MgMo5Se8 (space group F-43m, no. 216) by r²SCAN → unit cell volume 1208 Å³, number of atoms in the cell 56
Mg4O3F2 (space group C2/m, no. 12) by PBEsol+D3 → unit cell volume 187.1 Å³, number of atoms in the cell 18
Cu4S3O (space group I-42m, no. 121) by MS1 → unit cell volume 255.6 Å³, number of atoms in the cell 16
K2LiBi (space group P63/mmc, no. 194) by PBE → unit cell volume (8 atoms) 296.8 Å³